First-principles data

Task: estimate the r2SCAN+rVV10 result for R-3m YOF(0001) on graphene (remark: this method missed its lab check).
Answer: out-of-plane static dielectric constant of the film material (bulk value) 11.3 and bulk-crystal electronic permittivity of the film material in the film's out-of-plane direction 3.11